At the vdW-DF2 level, In3GaSe3S (R3m) shows an electron effective mass of 0.08 m_e.
According to AM05, RbLiMgO2 (No. 12) has an electron effective mass of 0.40 m_e.